DFT results

Crystal & Symmetry & Method & Result \\
\hline
tetragonal RhIr$_{2}$InB & P4/mmm & r2SCAN meta-GGA & convex hull distance ΔE$_{hull}$ 78 meV/atom; E$_{coh}$ 5.90 eV per atom; D(E$_{F}$) 0.52 per eV per atom; bare electronic specific heat coefficient γ 6.10 mJ/(mol K²); density 14.46 g/cm3; formation energy E$_{f}$ calculated with spin–orbit coupling (SOC) -0.225 eV per atom \\
cubic NbRuRhGa & F-43m & r2SCAN meta-GGA & convex hull distance ΔE$_{hull}$ 102 meV/atom; E$_{coh}$ 5.79 eV per atom; D(E$_{F}$) 0.63 per eV per atom; bare electronic specific heat coefficient γ 5.92 mJ/(mol K²); density 10.29 g/cm3 \\
rhombohedral La$_{4}$Ir$_{2}$Se & R-3m & r2SCAN+rVV10 & convex hull distance ΔE$_{hull}$ 27 meV/atom; E$_{coh}$ 6.10 eV per atom; D(E$_{F}$) 0.31 per eV per atom; bare electronic specific heat coefficient γ 5.18 mJ/(mol K²); density 8.07 g/cm3; formation energy E$_{f}$ calculated with spin–orbit coupling (SOC) -1.099 eV per atom \\
Bi2NiTeO8 & Cmmm & r2SCAN+U & convex hull distance ΔE$_{hull}$ 118 meV/atom; D(E$_{F}$) 0.20 per eV per atom; bare electronic specific heat coefficient γ 5.8 mJ/(mol K²); density 7.67 g/cm3; formation energy E$_{f}$ calculated with spin–orbit coupling (SOC) -1.031 eV per atom \\
Y4RhAg3 & P4/mmm & r2SCAN meta-GGA & convex hull distance ΔE$_{hull}$ 9 meV/atom; E$_{coh}$ 4.27 eV per atom; D(E$_{F}$) 0.65 per eV per atom; bare electronic specific heat coefficient γ 12.24 mJ/(mol K²); density 7.12 g/cm3 \\
monoclinic HfAu$_{4}$Zn & C2/m & r2SCAN meta-GGA & convex hull distance ΔE$_{hull}$ 11 meV/atom; E$_{coh}$ 3.99 eV per atom; D(E$_{F}$) 0.29 per eV per atom; bare electronic specific heat coefficient γ 4.08 mJ/(mol K²); density 16.35 g/cm3; formation energy E$_{f}$ calculated with spin–orbit coupling (SOC) -0.422 eV per atom \\
LaTh5S6 & C2/m & r2SCAN meta-GGA & convex hull distance ΔE$_{hull}$ 7 meV/atom; E$_{coh}$ 6.38 eV per atom; D(E$_{F}$) 0.57 per eV per atom; bare electronic specific heat coefficient γ 16.2 mJ/(mol K²); density 8.70 g/cm3; formation energy E$_{f}$ calculated with spin–orbit coupling (SOC) -2.086 eV per atom \\
trigonal Li$_{2}$ZrP$_{2}$ & P-3m1 & r2SCAN meta-GGA & convex hull distance ΔE$_{hull}$ 0.0 meV/atom; E$_{coh}$ 4.21 eV per atom; D(E$_{F}$) 0.03 per eV per atom; bare electronic specific heat coefficient γ 0.40 mJ/(mol K²); density 3.25 g/cm3 \\